{"compound": "CoPdSi (cobalt palladium silicide)", "space_group": "No. 129", "method": "PBEsol", "volume of the conventional unit cell (Z = 2) [Å³]": 74.16, "volume per atom [Å³]": 12.36}